Calculated properties

Q: What does DFT-r2SCAN give for Rb2CuMo2Br9 (R3m)?
A: The unit cell volume (hexagonal axes, Z = 3) is 1375 Å³ and the volume per atom is 32.73 Å³.

Q: What does DFT-r2SCAN give for tetragonal Pd15Se2 (P4mm, tetragonal)?
A: The unit cell volume (17 atoms) is 274.4 Å³.

Q: What does DFT-r2SCAN give for monoclinic LiTi2Ta6Nb10C15S6 (C2/m, monoclinic)?
A: The unit cell volume is 1031 Å³ and the number of atoms in the cell is 80.

Q: What does r2SCAN+rVV10 give for orthorhombic BAsH5Br (Cmc21, orthorhombic)?
A: The unit cell volume is 467.6 Å³, the number of formula units Z is 4 and the volume per atom is 14.61 Å³.

Task: estimate the DFT-PBEsol result for orthorhombic NbWO4 (Cmmm, orthorhombic).
Answer: unit cell volume (12 atoms) 136.0 Å³

Task: estimate the r2SCAN+rVV10 result for LiSmS2 (R-3m).
Answer: unit cell volume (hexagonal axes) 254.2 Å³ and number of atoms in the cell 12

Task: estimate the N12 result for Hf2Zr2Al3 (P6/mmm).
Answer: unit cell volume (7 atoms) 134.1 Å³

Task: estimate the DFT-r2SCAN result for cubic Ca3SiN (Pm-3m, cubic).
Answer: unit cell volume (Z = 1) 109.4 Å³